Computed values

## SrCaN [C2/m]
r²SCAN+rVV10 results
remark: metallic, and in good metals electrons carry most of the heat
electronic thermal conductivity at 300 K from the Wiedemann–Franz law (r2SCAN): 74 W/mK
bulk modulus divided by modulus of rigidity: 2.45
longitudinal speed of sound: 4.07 km s⁻¹
transverse sound velocity: 2.09 km s⁻¹
average acoustic velocity: 2.35 km s⁻¹
Debye temperature θD: 234 K
amorphous limit of the lattice thermal conductivity: 0.52 W/mK

## yttrium palladium germanide (Y2PdGe) [Amm2]
DFT (r2SCAN) results
remark: metallic, and in good metals electrons carry most of the heat
κel at 300 K from the Wiedemann–Franz relation: 18 W/mK
bulk modulus divided by modulus of rigidity: 2.18
longitudinal speed of sound: 4.64 km s⁻¹
transverse sound velocity: 2.47 km s⁻¹
average acoustic velocity: 2.76 km s⁻¹
Debye temperature θD: 290 K
amorphous limit of the lattice thermal conductivity: 0.66 W/mK

## TaMoSi [P-62m]
DFT (r2SCAN) results
remark: metallic, and in good metals electrons carry most of the heat
κel at 300 K from the Wiedemann–Franz relation: 13 W/mK
bulk modulus divided by modulus of rigidity: 1.86
longitudinal speed of sound: 6.15 km s⁻¹
transverse sound velocity: 3.45 km s⁻¹
average acoustic velocity: 3.83 km s⁻¹
Debye temperature θD: 461 K
amorphous limit of the lattice thermal conductivity: 1.2 W/mK

## intermetallic Au2AgIn [I-4m2]
DFT (r2SCAN) results
remark: metallic, and in good metals electrons carry most of the heat
κel at 300 K from the Wiedemann–Franz relation: 78 W/mK
bulk modulus divided by modulus of rigidity: 5.52
longitudinal speed of sound: 3.19 km s⁻¹
transverse sound velocity: 1.22 km s⁻¹
average acoustic velocity: 1.38 km s⁻¹
Debye temperature θD: 156 K
amorphous limit of the lattice thermal conductivity: 0.45 W/mK

## strontium magnesium gold germanide (SrMgAu2Ge2) [P-3m1]
DFT (r2SCAN) results
remark: metallic, and in good metals electrons carry most of the heat
κel at 300 K from the Wiedemann–Franz relation: 17 W/mK
bulk modulus divided by modulus of rigidity: 2.14
longitudinal speed of sound: 3.72 km s⁻¹
transverse sound velocity: 1.99 km s⁻¹
average acoustic velocity: 2.23 km s⁻¹
Debye temperature θD: 240 K
amorphous limit of the lattice thermal conductivity: 0.56 W/mK

## D022 titanium trialuminide, T = 300 K
DFT (r2SCAN) results
remark: metallic, and in good metals electrons carry most of the heat; the lattice part leaves out scattering by electrons, so may be too high
κel at 300 K from the Wiedemann–Franz relation: 77 W/mK
lattice thermal conductivity: 40 W/mK
lattice thermal conductivity κ_pure of isotopically pure material: 42 W/mK
κph with boundary scattering for 100 nm grains: 27 W/mK
lattice contribution to the thermal diffusivity: 17 mm²/s
constant-volume heat capacity: 2.31 MJ/(m³ K)
heat-capacity-weighted relative anharmonic linewidth (% of phonon frequency): 0.45
observed: thermal conductivity = 33.5 W/(m K)

## lanthanum gold silicide (LaAu2Si2) [I4/mmm]
DFT (r2SCAN) results
remark: metallic, and in good metals electrons carry most of the heat
κel at 300 K from the Wiedemann–Franz relation: 42 W/mK
bulk modulus divided by modulus of rigidity: 2.12
longitudinal speed of sound: 4.36 km s⁻¹
transverse sound velocity: 2.35 km s⁻¹
average acoustic velocity: 2.62 km s⁻¹
Debye temperature θD: 290 K
amorphous limit of the lattice thermal conductivity: 0.69 W/mK

## intermetallic CaCuAl6 [P4/mmm]
DFT (r2SCAN) results
remark: metallic, and in good metals electrons carry most of the heat
κel at 300 K from the Wiedemann–Franz relation: 62 W/mK
bulk modulus divided by modulus of rigidity: 1.50
longitudinal speed of sound: 6.99 km s⁻¹
transverse sound velocity: 4.16 km s⁻¹
average acoustic velocity: 4.60 km s⁻¹
Debye temperature θD: 516 K
amorphous limit of the lattice thermal conductivity: 1.2 W/mK

## intermetallic Y3NiPt2Zn3 [P-62m]
DFT (r2SCAN) results
remark: metallic, and in good metals electrons carry most of the heat
κel at 300 K from the Wiedemann–Franz relation: 16 W/mK
bulk modulus divided by modulus of rigidity: 3.01
longitudinal speed of sound: 4.12 km s⁻¹
transverse sound velocity: 1.98 km s⁻¹
average acoustic velocity: 2.23 km s⁻¹
Debye temperature θD: 249 K
amorphous limit of the lattice thermal conductivity: 0.63 W/mK

## Ru [P63/mmc]
DFT (r2SCAN) results
remark: metallic, and in good metals electrons carry most of the heat
κel at 300 K from the Wiedemann–Franz relation: 50 W/mK
bulk modulus divided by modulus of rigidity: 1.68
longitudinal speed of sound: 6.98 km s⁻¹
transverse sound velocity: 4.02 km s⁻¹
average acoustic velocity: 4.47 km s⁻¹
Debye temperature θD: 558 K
amorphous limit of the lattice thermal conductivity: 1.5 W/mK
observed: Ru (hcp, P63/mmc): longitudinal speed of sound = 6530 m/s (293 K), transverse speed of sound = 3740 m/s, or 3.74 km/s; Ru (hexagonal, P63/mmc): Debye temperature = 600 K

## intermetallic TiRhSn [P63/mmc]
DFT (r2SCAN) results
remark: metallic, and in good metals electrons carry most of the heat
κel at 300 K from the Wiedemann–Franz relation: 31 W/mK
bulk modulus divided by modulus of rigidity: 3.22
longitudinal speed of sound: 5.03 km s⁻¹
transverse sound velocity: 2.36 km s⁻¹
average acoustic velocity: 2.65 km s⁻¹
Debye temperature θD: 308 K
amorphous limit of the lattice thermal conductivity: 0.83 W/mK

## calcium aluminum oxide (Ca2AlO4) [I4/mmm]
DFT (r2SCAN) results
remark: metallic, and in good metals electrons carry most of the heat
electronic thermal conductivity at 300 K from the Wiedemann–Franz law (PBEsol): 9.1 W/mK
bulk modulus divided by modulus of rigidity: 2.13
longitudinal speed of sound: 8.12 km s⁻¹
transverse sound velocity: 4.36 km s⁻¹
average acoustic velocity: 4.87 km s⁻¹
Debye temperature θD: 643 K
amorphous limit of the lattice thermal conductivity: 1.8 W/mK

## intermetallic ErAu3 [Pmmn]
DFT (r2SCAN) results
remark: metallic, and in good metals electrons carry most of the heat
κel at 300 K from the Wiedemann–Franz relation: 48 W/mK
bulk modulus divided by modulus of rigidity: 3.64
longitudinal speed of sound: 3.18 km s⁻¹
transverse sound velocity: 1.42 km s⁻¹
average acoustic velocity: 1.61 km s⁻¹
Debye temperature θD: 178 K
amorphous limit of the lattice thermal conductivity: 0.47 W/mK

## LaPtGa6 [P4/mmm]
DFT (r2SCAN) results
remark: metallic, and in good metals electrons carry most of the heat
κel at 300 K from the Wiedemann–Franz relation: 33 W/mK
bulk modulus divided by modulus of rigidity: 2.66
longitudinal speed of sound: 4.14 km s⁻¹
transverse sound velocity: 2.07 km s⁻¹
average acoustic velocity: 2.33 km s⁻¹
Debye temperature θD: 260 K
amorphous limit of the lattice thermal conductivity: 0.65 W/mK

## palladium selenide (Pd5Se2) [C2/c]
DFT (r2SCAN) results
remark: metallic, and in good metals electrons carry most of the heat
κel at 300 K from the Wiedemann–Franz relation: 6.8 W/mK
bulk modulus divided by modulus of rigidity: 5.01
longitudinal speed of sound: 4.04 km s⁻¹
transverse sound velocity: 1.60 km s⁻¹
average acoustic velocity: 1.82 km s⁻¹
Debye temperature θD: 213 K
amorphous limit of the lattice thermal conductivity: 0.62 W/mK

## CrB-type vanadium monoboride, T = 300 K
DFT (r2SCAN) results
remark: metallic, and in good metals electrons carry most of the heat; the lattice part leaves out scattering by electrons, so may be too high
κel at 300 K from the Wiedemann–Franz relation: 73 W/mK
κ_lat (a axis): 160 W/mK
lattice thermal conductivity κl in the b direction: 140 W/mK
κph ∥ c: 180 W/mK

## BaPtAs2 [P2/m]
r²SCAN+rVV10 results
remark: metallic, and in good metals electrons carry most of the heat
electronic thermal conductivity at 300 K from the Wiedemann–Franz law (PBEsol): 24 W/mK
bulk modulus divided by modulus of rigidity: 2.09
longitudinal speed of sound: 3.67 km s⁻¹
transverse sound velocity: 1.98 km s⁻¹
average acoustic velocity: 2.21 km s⁻¹
Debye temperature θD: 225 K
amorphous limit of the lattice thermal conductivity: 0.50 W/mK

## Pd2Si [P4/nmm]
DFT (r2SCAN) results
remark: metallic, and in good metals electrons carry most of the heat
κel at 300 K from the Wiedemann–Franz relation: 37 W/mK
bulk modulus divided by modulus of rigidity: 3.02
longitudinal speed of sound: 5.29 km s⁻¹
transverse sound velocity: 2.53 km s⁻¹
average acoustic velocity: 2.85 km s⁻¹
Debye temperature θD: 347 K
amorphous limit of the lattice thermal conductivity: 0.96 W/mK
observed: Pd2Si (P-62m): Debye temperature = 337 K (calorimetric, low-temperature specific heat)

## intermetallic TaNbMo2 [Fm-3m]
DFT (r2SCAN) results
remark: metallic, and in good metals electrons carry most of the heat
κel at 300 K from the Wiedemann–Franz relation: 160 W/mK
bulk modulus divided by modulus of rigidity: 2.98
longitudinal speed of sound: 5.41 km s⁻¹
transverse sound velocity: 2.60 km s⁻¹
average acoustic velocity: 2.93 km s⁻¹
Debye temperature θD: 341 K
amorphous limit of the lattice thermal conductivity: 0.91 W/mK

## D019 Fe3Sn [P63/mmc]
DFT (r2SCAN) results
remark: metallic, and in good metals electrons carry most of the heat
electronic thermal conductivity at 300 K from the Wiedemann–Franz law (PBEsol): 35 W/mK
bulk modulus divided by modulus of rigidity: 2.24
longitudinal speed of sound: 4.68 km s⁻¹
transverse sound velocity: 2.47 km s⁻¹
average acoustic velocity: 2.77 km s⁻¹
Debye temperature θD: 340 K
amorphous limit of the lattice thermal conductivity: 0.91 W/mK

## intermetallic Mg2Ga5 [I4/mmm]
DFT (r2SCAN) results
remark: metallic, and in good metals electrons carry most of the heat
κel at 300 K from the Wiedemann–Franz relation: 43 W/mK
bulk modulus divided by modulus of rigidity: 1.80
longitudinal speed of sound: 4.66 km s⁻¹
transverse sound velocity: 2.63 km s⁻¹
average acoustic velocity: 2.93 km s⁻¹
Debye temperature θD: 329 K
amorphous limit of the lattice thermal conductivity: 0.79 W/mK

## SrZn2 [Imma]
DFT (r2SCAN) results
remark: metallic, and in good metals electrons carry most of the heat
κel at 300 K from the Wiedemann–Franz relation: 16 W/mK
bulk modulus divided by modulus of rigidity: 2.50
longitudinal speed of sound: 3.43 km s⁻¹
transverse sound velocity: 1.75 km s⁻¹
average acoustic velocity: 1.96 km s⁻¹
Debye temperature θD: 205 K
amorphous limit of the lattice thermal conductivity: 0.47 W/mK